Within r²SCAN, tetragonal Ru4MoSc3 in P4/mmm is found to have an average Bader charge of Sc of 1.49 e, an average Bader charge of Mo of 0.72 e and an average Bader charge of Ru of -1.29 e.

Within r²SCAN, orthorhombic AgPd5Ca6 in Cmmm is found to have an average Bader charge of Ca of 1.33 e, an average Bader charge of Pd of -1.40 e and an average Bader charge of Ag of -1.01 e.

Within r²SCAN, triclinic ZnPd5Zr6 in P-1 is found to have an average Bader charge of Zr of 1.41 e, an average Bader charge of Pd of -1.53 e and an average Bader charge of Zn of -0.82 e.

Within r2SCAN+U, triclinic Cr4O7 in P-1 is found to have an average Bader charge of Cr of 1.98 e and an average Bader charge of O of -1.13 e.